Simulation summary

When Ag3Ga (space group Pm-3m) (+1.6% biaxial strain in the (111) plane) is calculated with r2SCAN, the lowest zone-center optical phonon frequency (negative if imaginary) is 75.69 cm⁻¹.
When the orthorhombic Ga12 N14 O2 Zn5 (0 1 0) surface (space group Pnnm) is calculated with r2SCAN, the surface energy γ is 1.04 J m-2.
When Sc2Mg3Ni2 (space group Cmmm) is calculated with r2SCAN, the elastic modulus c11 is 75.6 GPa, the elastic modulus c12 is 52.1 GPa, the elastic modulus c13 is 61.9 GPa, the elastic modulus c22 is 80.9 GPa, the elastic modulus c23 is 32.0 GPa and the elastic modulus c33 is 92.7 GPa.
When the (100) surface of LaRuGe (space group P4/nmm) (4.3 Å film) is calculated with HSE06, the electron work function is 3.36 eV.
We ran PET-OMat-S (machine-learned potential) on Hf2ZnN (space group Cmcm) and found that its K_0 is 151 GPa.
When rhombohedral Al1 O12 Tc3 (space group R3c) is calculated with r2SCAN shifted to the HSE06 gap, the zero-frequency electronic refractive index is 1.96, the ion-clamped dielectric constant is 3.83, the real refractive index (589 nm) is 2.03, the Δn (long-wavelength limit) is 0.047, the birefringence at 589 nm is 0.054 and the Abbe value is 19.
When monoclinic La6 P4 Se1 Te1 (space group C2/m) is calculated with r2SCAN, the mass density is 5.558 g cm⁻³, the average distance from each atom to its closest neighbor is 2.988 Å, the a is 7.518 Å, the unit-cell parameter b is 13.09 Å, the unit-cell parameter c is 7.513 Å and the cell angle beta (conventional cell) is 109.8 °.
We ran r2SCAN+rVV10 on triclinic C6H10INO2 (space group P-1) (at 4 GPa) and found that its orientationally averaged effective hole mass (harmonic average) is 2.358 m_0.
When a Pbcn W2C(101)/P42/nmc HfO2(101) stack is calculated with r2SCAN+rVV10 with HSE06 band edges (remark: this method failed a lab check: a barrier's change between two metals on one substrate), the electron injection barrier is 1.97 eV and the hole injection barrier is 4.34 eV.
When a V(Mo) center in monoclinic Bi10 Mo3 O24 (space group C2) (site 4c at 0.13 0.96 0.93, in the growth that favours it most) is calculated with r2SCAN with HSE06 band edges (remark: further charges may be stable; From another starting structure this defect rearranged the whole cell, so a lower form exists, its energies are upper limits, and its levels may be wrong), the charge-state +1 formation energy (E_F at the VB maximum) is 3.66 eV, the charge-state 0 formation energy (E_F at the VB maximum) is 5.11 eV, the charge-state -1 formation energy (E_F at the VB maximum) is 6.54 eV, the charge-state -2 formation energy (E_F at the VB maximum) is 8.07 eV, the charge-state -3 formation energy (E_F at the VB maximum) is 9.99 eV and the charge-state -4 formation energy (E_F at the VB maximum) is 12.15 eV.
When hexagonal Be3 F9 K1 V1 (space group P-6c2) is calculated with r2SCAN+U, the V_zz(K) is 2.03 ×10²¹ V/m², the asymmetry parameter η of the K EFG tensor is 0.00, the magnitude of the K quadrupole coupling constant is 2.95 MHz, the K NQR frequency ν_NQR (highest line) is 1.48 MHz, the V_zz(Be) is 0.21 ×10²¹ V/m² and the asymmetry parameter η of the Be EFG tensor is 0.76.
We ran r2SCAN+rVV10 on hexagonal bismuth manganite (space group P63cm) (remark: with spin-orbit coupling) and found that its energy relative to competing phases is 122 meV/atom.